{"compound": "AuPt5", "space_group": "P4/mmm", "system": "(001)-plane biaxial strain: -1.2%", "method": "DFT (r2SCAN)", "out-of-plane strain normal to (001) [%]": 1.832}